DFT results

formula & space group & case & theory & remark & result \\
\hline
BaCF$_{2}$O$_{3}$Zn & P6$_{3}$/m & fluorine vacancy ($\mathrm{V_{F}}$) & DD-RSH-CAM & further charges may be stable & donor level (+/0) above E$_{v}$ 7.15 eV; donor level (+/0) below E$_{c}$ 2.73 eV; acceptor level (0/−) above E$_{v}$ 7.25 eV; acceptor level (0/−) below E$_{c}$ 2.62 eV \\
CaMgCo2Ge2 & P-3m1 & - & r²SCAN & - & enthalpy of formation -0.3 eV/atom \\